Simulation summary

compound; space group; theory; result
iron distannide; C2/m; r2SCAN; elastic modulus c46 -7.7 GPa
yttrium(III) sulfate; R-3c; r2SCAN; "elastic modulus c11 103 GPa; elastic modulus c12 60.7 GPa; elastic modulus c13 43.6 GPa; elastic modulus c33 38.7 GPa; elastic modulus c44 27.5 GPa; elastic modulus c14 -6.6 GPa"
LaY2RhPd2Sn3; Amm2; r2SCAN; "elastic modulus c11 131 GPa; elastic modulus c12 86.2 GPa; elastic modulus c13 84.9 GPa; elastic modulus c22 154 GPa; elastic modulus c23 61.3 GPa; elastic modulus c33 162 GPa"
Ag2Mn2AlS6; C2/m; r2SCAN; "elastic modulus c44 8.6 GPa; elastic modulus c55 13.3 GPa; elastic modulus c66 46.1 GPa; elastic modulus c15 12.6 GPa; elastic modulus c25 1.9 GPa; elastic modulus c35 19.8 GPa"
C13H14BrN3O2; P-1; r²SCAN+rVV10; "elastic modulus c45 -2.0 GPa; elastic modulus c46 -1.5 GPa; elastic modulus c56 -0.1 GPa"
Sr2GdRuO6; C2/m; r2SCAN; "elastic modulus c44 56.6 GPa; elastic modulus c55 84.8 GPa; elastic modulus c66 34.1 GPa; elastic modulus c15 13.6 GPa; elastic modulus c25 -25.1 GPa; elastic modulus c35 -17.5 GPa"
Ba2Zn2Bi3; Cmcm; r²SCAN+rVV10; "elastic modulus c44 18.1 GPa; elastic modulus c55 27.0 GPa; elastic modulus c66 8.4 GPa"
C24H20AlCl4P; I-4; r²SCAN+rVV10; "elastic modulus c11 21.5 GPa; elastic modulus c12 7.5 GPa; elastic modulus c13 10.0 GPa; elastic modulus c33 12.1 GPa; elastic modulus c44 8.3 GPa; elastic modulus c66 6.2 GPa"
Ruddlesden-Popper Sr3Fe2O6; I4/mmm; r²SCAN+U; "elastic modulus c11 186 GPa; elastic modulus c12 126 GPa; elastic modulus c13 66.1 GPa; elastic modulus c33 208 GPa; elastic modulus c44 58.6 GPa; elastic modulus c66 101 GPa"
PtSnF6; C2/m; r²SCAN+rVV10; "elastic modulus c44 29.9 GPa; elastic modulus c55 17.2 GPa; elastic modulus c66 14.5 GPa; elastic modulus c15 -5.6 GPa; elastic modulus c25 -12.4 GPa; elastic modulus c35 -5.6 GPa"
La3NiAu3; Imm2; r2SCAN; "elastic modulus c44 0.1 GPa; elastic modulus c55 12.5 GPa; elastic modulus c66 29.2 GPa"
Ca6Zn16N; Im-3m; r2SCAN; "elastic modulus c11 85.3 GPa; elastic modulus c12 54.5 GPa; elastic modulus c44 47.7 GPa"